DFT results

With HSE06, we obtain for Mg5Se4S (space group Cmc21) a formation energy per atom of -1.45 eV atom⁻¹.